Computed values

1. TaTi2LaO8 (space group I-4m2): DFT (r2SCAN) softest optical mode frequency at q = 0 (negative if unstable) 92.90 cm-1, average lattice thermal conductivity at 300 K 2.776 W m-1 K-1, c-axis component of the lattice thermal conductivity tensor at 300 K 2.906 W m-1 K-1, mean κ_lat of the monoisotopic crystal at T = 300 K 2.777 W m-1 K-1
2. YCoO3 (space group Pnma): r²SCAN+U EFG tensor eigenvalue Vzz for Y -6.58 ×10²¹ V/m², Y quadrupolar asymmetry parameter ηQ 0.12, EFG tensor eigenvalue Vzz for Co -1.46 ×10²¹ V/m², Co quadrupolar asymmetry parameter ηQ 0.90, absolute value of the nuclear quadrupole coupling constant of cobalt 14.9 MHz, highest ν_NQR(Co) 2.91 MHz
3. Zn2SrO3 (space group Immm), Co_Zn: r²SCAN with HSE06 band edges (remark: further charges may be stable) (2+/+) CTL below the CBM 2.41 eV, (+/0) CTL above the VBM 1.57 eV, donor ionization energy (+/0) 1.41 eV
4. I4/mcm W2B(001) on I-42d ZnSiAs2(100): r²SCAN+rVV10 with HSE06 band edges (remark: this method failed a lab check: a barrier's change between two metals on one substrate) Schottky barrier to the conduction band 1.36 eV, Schottky barrier to the valence band 0.34 eV
5. Zn2FeMn (space group Cmmm): r²SCAN + spin-orbit coupling spin contribution to the magnetization 1.28 T
6. SrIr2Zn3 (space group P6/mmm): DFT (r2SCAN) Drude plasma frequency 4.29 eV, root-mean-square Fermi velocity 5.64 ×10⁵ m/s, ρλ 17.2 ×10⁻¹⁶ Ω m², minimum unscreened plasma frequency 2.50 eV, maximum plasma frequency 6.54 eV, ρλ along the most favorable axis 8.73 ×10⁻¹⁶ Ω m²
7. Zn2Sr2O2SeS (space group P3m1), Pr_Sr, position 1a, x/a = 0, y/b = 0, z/c = 0: r²SCAN with HSE06 band edges (remark: 4f levels left out) (+/0) CTL above the VBM 3.06 eV, donor ionization energy (+/0) 0.03 eV
8. NiPSe3 (space group C2/m), sheet, 1 layer: r²SCAN+rVV10 (remark: not the ground state) cleavage energy Ecl 0.3 J/m2
9. InZnAu (space group F-43m): DFT (r2SCAN) C_abs/V of a small sphere in water (400–700 nm) 16 μm²/μm³, C_abs/V of a small sphere in water (700–1350 nm) 1.9 μm²/μm³
10. AuBrF6 (space group P2_1): DFT (r2SCAN) NLO coefficient d_powder 2.75 pm/V, maximum SHG coefficient d for parallel pump and harmonic polarizations 4.38 pm/V, Miller's delta 0.450 pm/V
11. RhAlO3 (space group R3c): hybrid DFT (HSE06) E_form -2.0 eV atom⁻¹
12. cubic CaS(100) deposited on cubic Si(100): r²SCAN+rVV10 with HSE06 band edges valence band discontinuity ΔEv (positive if higher in CaS) -1.85 eV, conduction band discontinuity ΔEc (positive if higher in CaS) 0.43 eV
13. ZnMgTeSe (space group P3m1): hybrid DFT (HSE06) total magnetic moment per atom 0.0 Bohr magnetons per atom
14. WZrC2 (space group P-6): PET-OMat-S (machine-learned potential) elastic constant C44 117.2 GPa, Poisson's ratio (Voigt–Reuss–Hill average) 0.330, polycrystalline longitudinal sound velocity 6.047 km s⁻¹, shear sound speed (polycrystalline) 3.045 km s⁻¹, Debye temperature derived from elastic moduli 439.6 K
15. Lu2AsBi (space group R-3m): HISS (remark: without LO-TO splitting) highest-frequency Γ mode without LO–TO splitting 168 cm-1
16. RbKCs2Se2 (space group P-4m2): DFT (PBEsol) highest Γ-point phonon frequency of the simulation cell 107.1 cm-1
17. Zn5AuTi4 (space group C2/m): DFT (r2SCAN) (ρλ)_max (worst transport axis) 30.5 ×10⁻¹⁶ Ω m²
18. kotoite (Mg3B2O6), H_i, under the most favorable growth conditions for the defect: r²SCAN with HSE06 band edges formation energy at the VBM for charge state +1 -1.63 eV, formation energy at the VBM for charge state -1 7.32 eV
19. ZnPd3Zr2 (space group P4mm): DFT (r2SCAN) (ρλ)_max (worst transport axis) 25.3 ×10⁻¹⁶ Ω m²
20. beta-NbON, electrons: HSE06 + spin-orbit coupling maximum S²σ/τ at 300 K for abs(S) ≥ 100 μV/K 12 ×10¹⁰ W/(m K² s)
21. MgSr4SiTe2Se (space group P6_3/mmc): r²SCAN+rVV10 E_form -1.6 eV atom⁻¹
22. sodalite-type Mg4P6N12S, S_i, under the most favorable growth conditions for the defect: r²SCAN with HSE06 band edges formation energy at the VBM for charge state +4 2.11 eV, formation energy at the VBM for charge state +3 1.45 eV, formation energy at the VBM for charge state +2 1.51 eV, formation energy at the VBM for charge state +1 1.33 eV, formation energy at the VBM for charge state 0 2.38 eV, formation energy at the VBM for charge state -1 6.80 eV
23. W2SmTlO8 (space group C2/c), T/K = 300: DFT (r2SCAN) κL along a 1.9 W m-1 K-1, LTC along the b-axis 1.4 W m-1 K-1, κph ∥ c 2.4 W m-1 K-1
24. CdHgRbBr5 (space group C2/c): r²SCAN+rVV10 convex hull distance ΔE_hull 46 meV/atom, cohesive energy 2.36 eV atom⁻¹, density ρ 4.93 g/cc, spin-orbit-corrected formation energy per atom -1.069 eV atom⁻¹